| formula | symmetry | functional | result |
|---|---|---|---|
| HfTaOs2 | Fm-3m | r2SCAN+rVV10 | unit cell volume 260.5 Å³; number of formula units Z 4 |
| AcInSe2 | P2_1/m | MACE-MPA-0+D3(BJ) (machine-learned potential) | volume of the unit cell (Z = 2) 222.2 Å³ |
| Mo2Re | Fmmm | vdW-DF-cx | cell volume V 183.0 Å³; number of atoms in the cell 12 |
| AlMo | C2/m | SCAN+rVV10 | cell volume V 180.8 Å³; number of formula units Z 6; volume per atom 15.07 Å³ |
| MnAu5Al2 | Pbam | DFT-r2SCAN | volume of the unit cell 265.0 Å³; number of formula units Z 2 |
| AlNi | C2/m | DFT-PBEsol | cell volume V (Z = 10) 251.9 Å³ |
| Mn3Sn | P63/mmc | DFT-PBEsol | cell volume V (Z = 2) 106.0 Å³ |
| La2PdZn2 | C2/m | AM05 | unit cell volume (10 atoms) 217.8 Å³ |